First-principles data

compound  space group  case  theory  remark  result
Rb2Li2SiO4  P-1  Li on Rb's site, site 2i at 0.29 0.73 0.02  r2SCAN with HSE06 band edges  -  unpaired electrons (charge +1) 1; unpaired electrons (charge 0) 0.00; unpaired electrons (charge -1) 1
Ca2InSi  Amm2  -  r2SCAN  -  mean Bader charge (Ca) 1.37 e; mean Bader charge (In) -1.13 e; mean Bader charge (Si) -1.61 e
cubic Ga1 Ni2 Ta1  Fm-3m, no. 225  -  PBEsol  -  elastic constant C44 93.24 GPa; Poisson's ratio (Hill average) 0.401
Ca2YBiO6  R-3  -  r2SCAN  -  elastic constant (C11) 243 GPa; elastic constant (C12) 101 GPa; elastic constant (C13) 70.9 GPa; elastic constant (C33) 169 GPa; elastic constant (C44) 67.6 GPa; elastic constant (C14) -7.1 GPa
monoclinic P2 S1 Sc6  P2<sub>1</sub>/c, no. 14  -  r2SCAN  -  absorption of a small sphere in water (400 to 700 nm) 18 μm²/μm³; absorption of a small sphere in water (700 to 1350 nm) 8.6 μm²/μm³
orthorhombic Al7 Cu5 Sr1  Imm2, no. 44  -  r2SCAN  -  elastic constant (C44) 65.2 GPa; elastic constant (C55) 73.6 GPa; elastic constant (C66) 75.6 GPa
tetragonal Cs1 O4 Rb2 Rh1  I-4m2, no. 119  -  WC  -  density of states within about 0.2 eV of the Fermi level 0.561 states/eV per atom; spin polarisation near the Fermi level 99.16 %; largest spin moment on one atom 0.895 μB
cubic La12 Ni6 P1  Im-3, no. 204  -  r2SCAN  -  unscreened plasma energy of free electrons 1.93 eV; lowest plasmon 10.96 eV; plasmonic quality −ε1/ε2 at 633 nm 0.23; sunlight absorbed by an opaque piece 39 %; daylight through a 10 nm film 28 %; mean interband ε2 from 800 to 2500 nm 46
tetragonal In1 Mg2 Nb1 Rh4  P4/mmm, no. 123  -  r2SCAN  -  electrons per atom (filled shells, In 5p) 2.5; band centre from the Fermi level (filled shells, In 5p) -3.68 eV
Hf2SnSSe5  P3m1  +1.6% uniaxial strain along [11-20]  HSE06+D3(BJ)  -  lowest optical phonon at the zone centre (negative if imaginary) 22.17 cm⁻¹
V2FeSi  Ama2  -  r2SCAN  -  formation energy -0.4 eV/atom
ErRhSi  Pnma  -  r2SCAN  -  rms displacement along one axis at 298 K (Er) 0.074 Å; rms displacement along one axis at 298 K (Rh) 0.071 Å; rms displacement along one axis at 298 K (Si) 0.076 Å
C10H10Cl5FeN2  Ama2  -  r2SCAN+rVV10  -  distance to the next valence band of its spin 0.23 eV
monoclinic Ca2 Mn1 O7 P1  Cm, no. 8  -  HSE06  -  sizes of the largest moments within atomic spheres (Mn) 1.51 μB
triclinic Ga1 Se2  P-1, no. 2  -  HSE06  -  electronic permittivity 6.39; refractive index 2.53; birefringence 0.386; reflectance below the gap 0.188; electronic polarisability 11.8 Å³ per formula unit
rock-salt PbTe  Fm-3m  at 300 K  r2SCAN+rVV10  -  frequency below which heat is carried (50%) 41 cm-1; frequency below which heat is carried (90%) 86 cm-1
monoclinic C<sub>13</sub>H<sub>15</sub>BrO<sub>3</sub>  P2<sub>1</sub>, no. 4  -  r2SCAN+rVV10  -  elastic constant (C11) 19.9 GPa; elastic constant (C12) 9.2 GPa; elastic constant (C13) 9.9 GPa; elastic constant (C22) 15.4 GPa; elastic constant (C23) 10.0 GPa; elastic constant (C33) 19.6 GPa
Ni5SiAs  P4/mmm  +1% uniaxial strain along [001]  SCAN+rVV10  -  volume 11 Å³/atom
(001) monoclinic Bi1 O3 Sc1 surface  C2/m, no. 12  O termination above Bi  r2SCAN  -  surface energy 0.5 J/m2
hexagonal B1 Co6 Sn4  P6<sub>3</sub>/mmc, no. 194  -  r2SCAN  -  magnetic moment 0.0 μB/atom
tetragonal Cl1 I2 K7 O2  I4/mmm, no. 139  -  r2SCAN+rVV10  -  energy above hull 22 meV/atom; cohesive energy 2.92 eV/atom; density 2.70 g/cm³; formation energy with spin-orbit coupling -1.555 eV/atom
Sr6Ti3MoO14  Pmm2  -  r2SCAN+U  metallic, and in good metals electrons carry most of the heat  bulk over shear modulus 1.73; longitudinal sound speed 7.25 km/s; transverse sound speed 4.15 km/s; mean sound speed 4.61 km/s; Debye temperature 581 K; minimum lattice thermal conductivity 1.6 W/(m K)
Ca2IrZn3  P63/mmc  -  r2SCAN  -  volume 19 Å³/atom
davidlloydite (Zn<sub>3</sub>(AsO<sub>4</sub>)<sub>2</sub>·4H<sub>2</sub>O)  -  -  r2SCAN shifted to the HSE06 gap  -  refractive index at long wavelengths 1.67; electronic permittivity 2.78; refractive index at 589 nm 1.68; birefringence at long wavelengths 0.037; birefringence at 589 nm 0.037; Abbe number 54
cubic Fe5 Sc1  F-43m, no. 216  -  r2SCAN  -  field gradient Vzz (Sc) 0.00 ×10²¹ V/m²
AlB2-type UB<sub>2</sub>  -  -  r2SCAN  -  interband ε2 (3 eV) 15; interband ε2 (5 eV) 11
AlGaTe2  P4/nmm  4 + 4 superlattice  HSE06  doubtful: it includes the strain energy of another functional's geometry  formation energy -0.3 eV/atom
hexagonal Cu1 Dy3 Se7 Sn1  P6<sub>3</sub>, no. 173  -  r2SCAN  -  electrons per atom (filled shells, Dy 5d) 1.8; electrons per atom (filled shells, Cu 3d) 9.7; band centre from the valence band top (filled shells, Cu 3d) -1.71 eV; electrons per atom (filled shells, Sn 5s) 1.3; band centre from the valence band top (filled shells, Sn 5s) -8.23 eV; electrons per atom (filled shells, Sn 5p) 2.0
monoclinic Al2 In1 Sb3  Cc, no. 9  In 3d level, reference: indium, in space group 139  r2SCAN  -  binding energy from the valence band top 444.01 eV; binding energy shift 0.11 eV; initial state part of the shift -0.34 eV; screening part of the shift 0.44 eV
a-SiO<sub>2</sub>–TiO<sub>2</sub>–Nb<sub>2</sub>O<sub>5</sub> (63.9 mol% SiO<sub>2</sub>, 31.4 mol% TiO<sub>2</sub>, 4.7 mol% Nb<sub>2</sub>O<sub>5</sub>)  -  -  r2SCAN+rVV10  a learned potential made the glass  mean Born charge (Nb) 5.06 e; mean Born charge (O) -1.92 e; mean Born charge (Si) 3.61 e; mean Born charge (Ti) 4.24 e
monoclinic Ga1 Ir1 Ti4  C2/m, no. 12  -  r2SCAN  -  mean Bader basin volume (Ti) 12.6 Å³; mean Bader basin volume (Ir) 24.1 Å³; mean Bader basin volume (Ga) 19.5 Å³
Y2TiTe4  C2/m  -  r2SCAN+rVV10  -  electron effective mass 1.00 m_e